We ran r²SCAN on Ca2Rh4CuAs3 in P-4m2 and found that its states at the Fermi level is 0.58 per eV per atom.